Within HSE06 hybrid DFT, CuCdAlTe3 (space group C222_1, no. 20) is found to have a volume of 30.1 Å³/atom.